First-principles data

At the Boltzmann equation in r2SCAN level, LiO$_2$Pr (space group P2$_1$/c, monoclinic) shows a fractional contribution of intermode tunnelling to κ$_{ph}$ at T = 300 K from the phonon Boltzmann equation in r2SCAN of 18.79 %, a maximum-to-minimum directional phonon thermal conductivity ratio at 300 K from the r²SCAN functional of 1.32, a smallest principal value of the lattice thermal conductivity tensor at 300 K calculated with the r²SCAN functional of 2.68 W/(m·K), a mode-averaged phonon linewidth normalized by frequency at 300 K with the r2SCAN meta-GGA of 6.2 % and a BTE-calculated mean phonon thermal conductivity κ$_{ph}$ at 300 K using the r²SCAN functional of 3.02 W/(m·K).

At the Boltzmann equation in r2SCAN level, Cu$_2$S$_2$SiTe$_2$Zn (space group C2, monoclinic) shows a fractional contribution of intermode tunnelling to κ$_{ph}$ at T = 300 K from the phonon Boltzmann equation in r2SCAN of 1.34 %, a maximum-to-minimum directional phonon thermal conductivity ratio at 300 K from the r²SCAN functional of 1.06, a smallest principal value of the lattice thermal conductivity tensor at 300 K calculated with the r²SCAN functional of 5.74 W/(m·K), a mode-averaged phonon linewidth normalized by frequency at 300 K with the r2SCAN meta-GGA of 2.4 % and a BTE-calculated mean phonon thermal conductivity κ$_{ph}$ at 300 K using the r²SCAN functional of 5.89 W/(m·K).